Calculated properties

C4 Cr2 Nb1 Ta1 [#10] was studied in r2SCAN+rVV10 (remark: another spin order may be lower), where its net moment per formula unit equals 4.53 μB. Within r²SCAN, As1 Ga1 Pt2 Zr2 [#122] is found to have a net moment per formula unit of 0.00 μB. Co1 Cu3 Ni4 O8 [#166] was studied in r²SCAN (remark: doubtful; another spin order may be lower), where its net moment per formula unit equals 9.12 μB. Within HSE06+D3, Rh2 Sn1 V1 [#139] (remark: in its own antiferromagnetic order) is found to have a net moment per formula unit of 0.00 μB. Within r²SCAN, NaSr3NbO6 [R-3c] is found to have a net moment per formula unit of 0.00 μB. Cl4 I4 Si3 [#5] was studied in rev-vdW-DF2, where its net moment per formula unit equals 0.00 μB. As4 Fe2 Ir1 Ni1 Ta1 Ti3 [#25] was studied in r²SCAN, where its net moment per formula unit equals 0.00 μB. C4 Ti1 W3 [#166] was studied in r²SCAN, where its net moment per formula unit equals 0.00 μB. Within r²SCAN, Ba1 F8 Sn2 V1 [#2] is found to have a net moment per formula unit of 3.0 μB. Within HSE, BiTaO4 [Cmc21] is found to have a net moment per formula unit of 0.00 μB. Within GGA-PBEsol, In1 O6 Sc2 Ti1 [#146] (remark: another spin order may be lower) is found to have a net moment per formula unit of 0.96 μB. Co15 Cr2 Y2 [#166] was studied in r²SCAN, where its net moment per formula unit equals 23.19 μB. Within r²SCAN, Cu2 Dy1 Si2 [#139] (remark: 4f moments left out) is found to have a net moment per formula unit of 0.00 μB. ZnSiSbAs [I212121] was studied in r2SCAN+rVV10, where its net moment per formula unit equals 0.00 μB. Ga2 O5 Sr2 [#61] was studied in r2SCANh, where its net moment per formula unit equals 0.00 μB. Within GGA-PBE, Al5 Gd3 Pd1 [#189] is found to have a net moment per formula unit of 7.07 μB. Al2 Gd1 Ni3 [#191] was studied in r²SCAN, where its net moment per formula unit equals 7.17 μB. Li1 Na1 S3 Si1 [#33] was studied in r2SCAN+rVV10, where its net moment per formula unit equals 0.00 μB. Within r²SCAN, Bi1 Ca2 In1 O6 [#146] is found to have a net moment per formula unit of 0.00 μB. Within r2SCAN+rVV10, C18H28MnN6O2S2 [#2] is found to have a net moment per formula unit of 5.00 μB. Within r2SCAN+rVV10, C12H8MnN4S2 [#15] is found to have a net moment per formula unit of 0.00 μB. Within BLYP, Ag1 Ni4 [#71] (remark: another spin order may be lower) is found to have a net moment per formula unit of 2.08 μB. phosphorus pentoxide [#92] was studied in r²SCAN, where its net moment per formula unit equals 0.00 μB. Within r²SCAN, SnSi3 [P21/c] is found to have a net moment per formula unit of 0.00 μB.